DFT results

Pb₂ZrSnO₆ (Pmm2), ε_biax = +2% in the (001) plane, all other strains zero
functional: DFT-HSE06
theoretical smallest direct gap: 3.869 eV
hole mass (harmonic mean over directions): 1.037 m_e
energy relative to the unstrained cell: 12.12 meV/atom
mean in-plane stress, positive in tension: 6.548 GPa

MgCdS2 (P-4m2), on the lattice of MgCdSe2
functional: DFT-HSE06
theoretical smallest direct gap: 2.645 eV
shear modulus (Hill average): 21.05 GPa
Young's modulus (Hill average): 51.51 GPa
elastic constant C11: 63.73 GPa
elastic constant C12: 8.45 GPa
elastic constant C13: 21.68 GPa